Calculated properties

K₂HfTaO₆ (P4/mmm, tetragonal), P4/mmm ordering, 33% unlike pairs
functional: PET-OMAD-S (machine-learned potential)
relative energy E_rel (reference: Fm-3m ordering): 16.80 meV/atom